First-principles data

HSE06 predicts that monoclinic C7H8N4S (P2_1) has a calculated least direct gap of 3.77 eV and a calculated band gap with spin-orbit coupling of 3.44 eV.

r2SCAN+rVV10 gives triclinic C12H18BBrN3P (P-1) a calculated least direct gap of 3.57 eV.

HSE06 gives MgScReN4 (R3) a calculated least direct gap of 3.43 eV and a calculated band gap with spin-orbit coupling of 3.40 eV.

HSE06 predicts that monoclinic MgI2·2H2O (C2/m) has a calculated least direct gap of 4.98 eV, a calculated band gap with spin-orbit coupling of 4.74 eV and a calculated least direct gap with spin-orbit coupling of 4.74 eV.